tetragonal PdK2Si5S12 (I4/mcm), P substitutional on S | r2SCAN | acceptor-related photoluminescence bandwidth (room temperature): 0.37 eV | total Huang-Rhys (HR) factor of the defect centre: 7.1